DFT-r2SCAN gives Cu3(CO3)2(OH)2 (P21/c) an electron effective mass m_n* (density of states) of 7.5 m0, a conduction-band effective DOS at room temperature of 5.2e+20 cm⁻³, an energy difference from the first conduction band to the next with the same spin of 0.00 eV, a separation between E_c↑ and E_c↓ of 0.15 eV, an effective mass of holes of 9.7 m0 and a hole density-of-states effective mass of 10 m0.